Calculated properties

a hydrogen-like model (on r²SCAN+rVV10's band mass) predicts that a Be_i center in wurtzite CdS (remark: a hydrogen-like estimate) has a DD-RSH-CAM depth of the defect's deepest level from the nearer band edge of 0.12 eV.